Computed values

compound & symmetry & functional & result \\
\hline
KMgBiBr$_6$ & P312 & LAK & volume of the unit cell 312.4 Å³; number of atoms in the cell 9 \\
In2Ga3P2Sb3 & Cm & PBEsol & unit-cell volume 539.3 Å³; number of formula units Z 2 \\
CsCaMnCl$_6$ & C2 & HSE06 & unit cell volume 614.6 Å³; number of formula units Z 2 \\
ErAlO$_3$ & Pnma & r2SCAN & unit cell volume 199.8 Å³; number of formula units Z 4; volume per atom 9.990 Å³ \\
B27 FeB & - & PBE & conventional cell volume 63.58 Å³; number of formula units Z 4 \\
HfZr$_3$O$_8$ & Pm & MACE-MPA-0 (machine-learned potential) & volume of the conventional unit cell 125.6 Å³; number of formula units Z 1; volume per atom 10.47 Å³ \\
MgCdS2 & P3m1 & HSE06 & unit-cell volume 96.34 Å³; number of formula units Z 1 \\
CoGe$_2$ & C2/m & r2SCAN & unit cell volume (Z = 4) 171.2 Å³ \\
MgPbSSe & R3m & LDA & conventional cell volume (hexagonal axes, 12 atoms) 266.3 Å³ \\
Ba2IrZnS6 & Fm-3m & MACE-MPA-0 (machine-learned potential) & unit cell volume 918.0 Å³; number of formula units Z 4 \\
Bi$_2$Ge$_2$O$_7$ & C2/m & r2SCAN & unit cell volume 324.5 Å³; number of formula units Z 2; volume per atom 14.75 Å³ \\
Ca$_8$Co & Fm$\bar{3}$m & LDA & volume of the unit cell 1211 Å³; number of formula units Z 4; volume per atom 33.64 Å³ \\